{"compound": "Rb4NaGeO3(NH)(NH2)", "space_group": "P-1", "method": "DFT-r2SCAN", "volume of the unit cell [Å³]": 500.4, "number of atoms in the cell": 28}
{"compound": "AlGa5P6", "space_group": "C222", "method": "DFT-PBE", "volume of the unit cell [Å³]": 500.4, "number of formula units Z": 2}